r2SCAN+D3(BJ) gives Ga2Te2BrI (Cm) a volume of the conventional unit cell of 409.4 Å³ and a number of formula units Z of 2.